r2SCAN run on monoclinic caesium trifluoromethoxide (CsCOF3) (P21/c) finished: position of the strongest infrared absorption band = 1571 cm⁻¹, IIR of the strongest band = 793 km/mol, combined IR intensity of all vibrational modes = 2757 km/mol, maximum polar-mode LO frequency ωLO = 1630 cm⁻¹